DFT results

## triclinic LiLa<sub>2</sub>CrO<sub>6</sub> (#2)
HSE06 results
calculated lowest direct bandgap: 2.32 eV

## orthorhombic Na<sub>2</sub>MgTe<sub>2</sub> (#72)
HSE06 results
calculated lowest direct bandgap: 2.96 eV
calculated band gap with SOC: 2.74 eV
calculated min. direct gap (incl. SOC): 2.74 eV